First-principles data

| Formula | Case | Theory | Density of states within about 0.2 eV of the Fermi level [states/eV per atom] |
|---|---|---|---|
| LaCuIn2 | (001) film, about 11 Å thick (on the ordered crystal's own axes), with Ga for the outermost In | DFT-PBEsol | 0.706 |